Simulation summary

[r2SCAN] ordered In₀.₄Ga₀.₆P₀.₄Sb₀.₆ (No. 8), (0 1 0) facet, 8.5 Å film: surface electron affinity = 3.88 eV